Simulation summary

Compound & Space group & Functional & Result \\
\hline
disilicon dinitride oxide (Si$_2$ON$_2$) & R$\bar{3}$m, no. 166 & rev-vdW-DF2 & unit cell volume (hexagonal axes, Z = 3) 157.7 Å³ \\
Al2PAs & P-4m2 & GFN1-xTB (tight binding) & unit cell volume 171.9 Å³; number of atoms in the cell 8 \\
Li$_2$FeRhO$_4$ & P2/m, no. 10 & r2SCAN+U & unit cell volume 73.68 Å³; number of atoms in the cell 8 \\
AlRhF$_6$ & R$\bar{3}$, no. 148 & PBEsol & unit cell volume (hexagonal axes) 269.8 Å³; number of atoms in the cell 24 \\
MgY2Li & P4mm & AM05 & unit cell volume (4 atoms) 104.6 Å³ \\
Zn7CdS2Se2Te4 & Pm & PBEsol & unit cell volume (16 atoms) 400.5 Å³ \\
BeCd$_3$TeS$_3$ & Amm2, no. 38 & BEEF-vdW & unit cell volume 408.5 Å³; number of formula units Z 2 \\
ScAuAl$_2$ & Cmcm, no. 63 & r2SCAN & unit cell volume 285.0 Å³; number of formula units Z 4 \\